Calculated properties

Ca4FeN2NiPt2 in I4/mmm by r2SCAN meta-GGA (remark: another spin order may be lower) => magnetic moment per formula unit 2.00 μB
Al2BeGaGeN5 in C2221 by r2SCAN meta-GGA => magnetic moment per formula unit 0.00 μB
AgBiS2 in R-3m by GGA-PBE => magnetic moment per formula unit 0.00 μB
BaFeO6Se in P312 by r2SCAN+rVV10 (remark: another spin order may be lower) => magnetic moment per formula unit 2.00 μB
bismuth copper sulfide BiCuS2 in P3m1 by r2SCAN meta-GGA => magnetic moment per formula unit 0.00 μB
CaCoO2 in P4/mmm by GGA-PBE (remark: another spin order may be lower) => magnetic moment per formula unit 1.93 μB
intermetallic Ag2Co5Cu in Cmmm by DFT-LDA (remark: another spin order may be lower) => magnetic moment per formula unit 8.10 μB
intermetallic MnNi5 in Cmmm by HSE06 hybrid DFT => magnetic moment per formula unit 7.95 μB
intermetallic Lu2NiIn in Cmcm by r2SCAN meta-GGA => magnetic moment per formula unit 0.00 μB
intermetallic IrAl2 in Fm-3m by r2SCAN meta-GGA => magnetic moment per formula unit 0.00 μB
intermetallic Th2Co2Tl in P4/mbm by r2SCAN meta-GGA => magnetic moment per formula unit 0.00 μB
C3N3Y2Zr4 in P21/m by r2SCAN meta-GGA => magnetic moment per formula unit 0.00 μB
BaN2O3SrZr2 in P4/nmm by GGA-PBEsol => magnetic moment per formula unit 0.00 μB
beta-vanadium oxyphosphate in Pnma by HSE06 hybrid DFT => magnetic moment per formula unit 0.00 μB
TiF (titanium monofluoride) in P3m1 by r2SCAN+U+rVV10 => magnetic moment per formula unit 0.0 μB
tin rhenium sulfide SnReS4 in C2/m by DFT-LDA (remark: another spin order may be lower) => magnetic moment per formula unit 0.53 μB
sodium thulium oxide NaTmO2 in I41/amd by DFT-LDA (remark: another spin order may be lower) => magnetic moment per formula unit 2.0 μB
sodium zinc iridium oxide Na3Zn2IrO6 in C2/m by r2SCAN meta-GGA (remark: the magnetic order is undecided) => magnetic moment per formula unit 0.00 μB
ThB4 in P4/mbm by r2SCAN meta-GGA => magnetic moment per formula unit 0.00 μB
iridium boride Ir3B2 in Fdd2 by r2SCAN meta-GGA => magnetic moment per formula unit 0.00 μB
intermetallic Li3TiIn4 in P4/mmm by r2SCAN meta-GGA => magnetic moment per formula unit 0.00 μB
intermetallic MgHfCu4 in F-43m by r2SCAN meta-GGA => magnetic moment per formula unit 0.00 μB
B2Ba2NiO6 in C2/m by PBE+U => magnetic moment per formula unit 0.00 μB
intermetallic Dy3Mg8 in R-3m by r2SCAN meta-GGA (remark: 4f moments left out) => magnetic moment per formula unit 0.00 μB